LAK predicts that L12 TiRh3 has a formation enthalpy of -0.62 eV/atom. r2SCAN+rVV10 gives Cu2HgSiTe2Se2 in C2 a formation enthalpy of -0.22 eV/atom. r2SCAN+SOC predicts that LaPdGaAl2 in Imm2 has a formation enthalpy of -0.75 eV/atom. r2SCAN gives BaMg2Ni3 in P4/mmm a formation enthalpy of 0.18 eV/atom. r2SCAN predicts that Y2SiSe in I41/amd has a formation enthalpy of -1.53 eV/atom. HSE06 gives FeRu3Ga12 in Amm2 a formation enthalpy of -0.37 eV/atom. r2SCAN+rVV10 predicts that Zn2In2S5 in R3m has a formation enthalpy of -0.78 eV/atom. r2SCAN predicts that Ba2ReO3N in I4mm has a formation enthalpy of -1.97 eV/atom.